| Crystal | Theory | Remark | κAF at 100 K [W/m·K] | κAF at 150 K [W/m·K] | κAF at 200 K [W/m·K] | κAF at 250 K [W/m·K] | κAF at 400 K [W/m·K] | κAF at 500 K [W/m·K] |
|---|---|---|---|---|---|---|---|---|
| melt-quenched amorphous ZrO2–Ta2O5 (94.7 mol% ZrO2, 5.3 mol% Ta2O5) | r2SCAN+rVV10 | a learned potential made the glass; this method failed its lab check; its conductivities tend to be low | 0.473 | 0.678 | 0.825 | 0.927 | 1.09 | 1.14 |